Simulation summary

When InHgCuTe₃ (Cm, No. 8) is calculated with DFT-PBEsol, the volume of the conventional unit cell (12 atoms) is 373.5 Å³.
When SnGeSi₂O₈ (Cmmm, No. 65) is calculated with DFT (LDA), the volume of the conventional unit cell is 216.0 Å³, the number of formula units Z is 2 and the volume per atom is 9.001 Å³.